Calculated properties

With r²SCAN and r²SCAN+rVV10, we obtain for YInSe3 (R3m) an ε(0) of 11.